{"formula": "AgVO3·H2O", "sg": "Pnma, orthorhombic", "case": "W-for-vanadium substitution (W_V)", "xc": "r²SCAN+rVV10 with HSE06 band edges", "remark": "further charges may be stable", "zero-phonon line for hole capture in charge state 0 [eV]": 2.32, "reorganisation energy λ for hole capture by a centre of charge 0 [eV]": 0.49, "avg. phonon energy (h⁺ capture at q = 0) [meV]": 115, "emission maximum assuming radiative hole capture by a center of charge 0 [eV]": 1.83, "emission bandwidth at 300 K for hole capture by a center of charge 0 [eV]": 0.57}
{"formula": "LiBaTe2 (lithium barium telluride)", "sg": "P4/nmm, tetragonal", "xc": "r²SCAN+rVV10", "formation energy [eV per atom]": -1.47}